| Crystal | Space group | Functional | Result |
|---|---|---|---|
| BaCoAm2S5 | #140 | DFT-r2SCAN | mean Bader basin volume V_Bader of Ba 25.4 Å3; mean Bader basin volume V_Bader of Co 12.2 Å3; mean Bader basin volume V_Bader of Am 19.4 Å3; mean Bader basin volume V_Bader of S 25.3 Å3 |
| Mn3Ti3Te2O16 | #8 | r2SCAN+U | mean Bader basin volume V_Bader of Mn 9.0 Å3; mean Bader basin volume V_Bader of Ti 7.0 Å3; mean Bader basin volume V_Bader of Te 8.6 Å3; mean Bader basin volume V_Bader of O 14.1 Å3 |
| ThFe2Si2 | #139 | DFT-r2SCAN | mean Bader basin volume V_Bader of Th 21.1 Å3; mean Bader basin volume V_Bader of Fe 13.3 Å3; mean Bader basin volume V_Bader of Si 17.2 Å3 |
| Y2ZnIn2 | C2/m | DFT-r2SCAN | mean Bader basin volume V_Bader of Y 18.5 Å3; mean Bader basin volume V_Bader of Zn 22.1 Å3; mean Bader basin volume V_Bader of In 32.3 Å3 |
| KHg2-type SrAl2 | - | DFT-r2SCAN | mean Bader basin volume V_Bader of Sr 20.4 Å3; mean Bader basin volume V_Bader of Al 27.4 Å3 |
| NiMnCl4 | #10 | r2SCAN+U+rVV10 | mean Bader basin volume V_Bader of Ni 10.2 Å3; mean Bader basin volume V_Bader of Mn 11.0 Å3; mean Bader basin volume V_Bader of Cl 26.7 Å3 |
| CaYAu2 | #123 | DFT-r2SCAN | mean Bader basin volume V_Bader of Ca 13.3 Å3; mean Bader basin volume V_Bader of Y 15.9 Å3; mean Bader basin volume V_Bader of Au 31.5 Å3 |
| ScPd6Ga | #65 | DFT-r2SCAN | mean Bader basin volume V_Bader of Sc 9.8 Å3; mean Bader basin volume V_Bader of Pd 16.6 Å3; mean Bader basin volume V_Bader of Ga 12.1 Å3 |